{"formula": "2H delafossite AlCuO2", "xc": "r2SCAN", "αV/3 at 1000 K [ppm/K]": 8.9, "αV/3 at 1300 K [ppm/K]": 9.1}
{"formula": "CeAg2In", "sg": "Fm-3m", "xc": "r2SCAN", "wavelength of the dip in reflectivity [nm]": 460, "minimum reflectance of the dip [%]": 40}
{"formula": "As2Cu2Mg", "sg": "I4/mmm, #139", "xc": "r2SCAN", "magnesium electric field gradient (Vzz) [×10²¹ V/m²]": 0.59, "ηQ(Mg)": 0.00, "magnitude of e²qQ/h at the Mg site [MHz]": 2.86, "position of the highest-frequency peak in the magnesium NQR spectrum [MHz]": 0.858, "copper electric field gradient (Vzz) [×10²¹ V/m²]": 0.98, "ηQ(Cu)": 0.00}
{"formula": "CrGe3Pt4Y2", "sg": "P-4m2, #115", "xc": "r2SCAN", "4d-projected local density of states at the Fermi level per eV per yttrium atom": 0.83, "3d-projected local density of states at the Fermi level per eV per chromium atom": 0.69, "5d-projected local density of states at the Fermi level per eV per platinum atom": 0.39, "4s-projected local density of states at the Fermi level per eV per germanium atom": 0.039, "4p-projected local density of states at the Fermi level per eV per germanium atom": 0.39}
{"formula": "RbBi(SCN)4", "sg": "P21212", "xc": "r2SCAN", "rubidium phonon band centre [cm⁻¹]": 55, "bismuth phonon band centre [cm⁻¹]": 77, "carbon phonon band centre [cm⁻¹]": 755, "nitrogen phonon band centre [cm⁻¹]": 555, "sulfur phonon band centre [cm⁻¹]": 225}
{"formula": "CaCd3Cl8", "sg": "R-3m, #166", "xc": "r2SCAN+rVV10", "energy above the ground-state hull [meV atom⁻¹]": 16, "energy of cohesion [eV per atom]": 3.15, "density [g/cm3]": 3.61}
{"formula": "As2Ba5OS", "sg": "Cmc21, #36", "xc": "HSE06 with spin–orbit coupling", "a-axis Seebeck coefficient αa (undoped, T = 600 K) [uV/K]": 80, "Seebeck tensor component Sbb at 600 K without doping [uV/K]": 351, "Seebeck tensor component Sbb at 900 K without doping [uV/K]": 301, "Sc (undoped, 600 K) [uV/K]": -529, "Sc (undoped, 900 K) [uV/K]": -455}
{"formula": "zinc-blende BN", "case": "carbon-silicon pair (C_{B}–Si_{B})", "xc": "r2SCAN", "remark": "at or just beyond a band edge in HSE06", "acceptor level (0/1-) above Ev [eV]": 5.05}
{"formula": "Cr3Ge/O-terminated diamond (110) metal-semiconductor junction", "xc": "r2SCAN", "interface energy E_int [J/m2]": -1.41}
{"formula": "PRhTe", "sg": "P213, #198", "case": "600 K", "xc": "r2SCAN", "size of cubic forces relative to harmonic forces in per cent for classical thermal motion": 17, "four-phonon share of heat-carrying phonon scattering in per cent": 4, "percentage contribution of tunneling to thermal conductivity": 1}
{"formula": "Mg5Sb", "sg": "Cmmm", "case": "(100) surface, 6.6 Å film", "xc": "PBEsol", "surface energy per unit area [J/m2]": 0.68}
{"formula": "TiP2O6F2", "sg": "P-3m1", "case": "+1.5% biaxial strain in the (0001) plane", "xc": "HSE06+BSE", "binding energy Eb of the lowest-energy direct exciton [eV]": 1.387, "lowest bright exciton energy [eV]": 3.136, "refractive index n at 589 nm with electron-hole interaction": 1.869}
{"formula": "Ni2Si2Zr", "sg": "I4/mmm, #139", "xc": "r2SCAN", "volume-normalized absorption cross section of a small nanosphere in water (400–700 nm) [μm²/μm³]": 15, "volume-normalized absorption cross section of a small nanosphere in water (700–1350 nm) [μm²/μm³]": 8.7}
{"formula": "Ga4NP2Bi", "sg": "Pmm2", "xc": "PET-OMat-S (machine-learned potential)", "lowest optical phonon frequency at Γ (imaginary shown as negative) [cm⁻¹]": 39.34}
{"formula": "film of AlSb (110) on BeSe (110)", "xc": "r2SCAN+rVV10", "work of separation W_sep [J/m2]": 0.24, "shortest interatomic distance across the interface [angstrom]": 2.39, "interfacial dipole [eV]": -0.13}
{"formula": "La2Sb4Sr3", "sg": "P21/c, #14", "xc": "r2SCAN", "magnetization M [μB/atom]": 0.00}
{"formula": "YAu2Sn2", "sg": "P21/m", "xc": "r2SCAN", "tin 5p occupation number per atom": 2.8, "EF-referenced center of mass of the occupied Sn 5p partial DOS [eV]": -3.02}
{"formula": "IrTi3Zr2", "sg": "R-3m, #166", "xc": "MACE-MPA-0 (machine-learned potential)", "polycrystalline shear modulus in the Voigt-Reuss-Hill approximation [GPa]": 51.81, "Hill-averaged Young's modulus [GPa]": 137.5, "elastic constant C11 [GPa]": 192.3, "elastic constant C12 [GPa]": 78.78, "elastic constant C13 [GPa]": 110.2, "elastic constant C33 [GPa]": 227.6}
{"formula": "RbO2Cl", "sg": "Cmcm", "xc": "LDA", "remark": "without LO-TO splitting", "highest optical phonon frequency at Γ [cm⁻¹]": 808}
{"formula": "B3NbTa", "sg": "Cmcm, #63", "xc": "r2SCAN", "real part ε1 of the complex permittivity for 633 nm light": -5.4, "imaginary part of the dielectric constant at a wavelength of 633 nm": 19}
{"formula": "Ag3O4V", "sg": "C2/c, #15", "xc": "HSE06", "computed E_gap [eV]": 2.36}
{"formula": "As2SeY3", "sg": "P-3m1, #164", "xc": "r2SCAN", "CIELAB lightness L*": 58, "CIELAB a*": 1, "colour coordinate b*": -8, "C*": 8}
{"formula": "Bi2O6Sc", "sg": "P321, #150", "xc": "r2SCAN", "bare plasma frequency ωpl [eV]": 1.88, "root-mean-square Fermi velocity [×10⁵ m/s]": 2.97, "ρ·λ [×10⁻¹⁶ Ω m²]": 46.4, "minimum plasma energy ħω_p [eV]": 1.55, "ωp,max [eV]": 2.40, "resistivity–mean free path product along the best axis [×10⁻¹⁶ Ω m²]": 29.6}
{"formula": "ordered CdS0.2Te0.8", "sg": "Imm2, #44", "case": "(100)-oriented surface, thickness t = 6.7 Å", "xc": "HSE06", "computed minimum direct band gap [eV]": 2.312}